Simulation summary

Task: estimate the AFQMC on cohesion (against r2SCAN) result for Zn₃TeO₆ (zinc orthotellurate) in R3.
Answer: correction by AFQMC to the cohesive energy -0.03 eV per atom